Simulation summary

Calculations on In3N2As (Cm) with PET-OMat-S (machine-learned potential) yield a unit cell volume (12 atoms) of 236.6 Å³ and a volume per atom of 19.72 Å³.